Calculated properties

Task: estimate the r2SCAN meta-GGA result for monoclinic MgZnO₂ (#6).
Answer: closest interatomic contact involving zinc 1.978 Å